First-principles data

1. MgZnCo4S8 (F-43m): DFT (r2SCAN) (remark: signs depend on the cell's orientation) bare electronic contribution to r41 -0.51 pm/V
2. SrCa3Sn4O12 (Pm): DFT (r2SCAN) (remark: signs depend on the cell's orientation) bare electronic contribution to r11 -0.08 pm/V, bare electronic contribution to r62 0.01 pm/V, bare electronic contribution to r51 0.05 pm/V, bare electronic contribution to r42 0.09 pm/V, bare electronic contribution to r31 0.01 pm/V, bare electronic contribution to r53 0.01 pm/V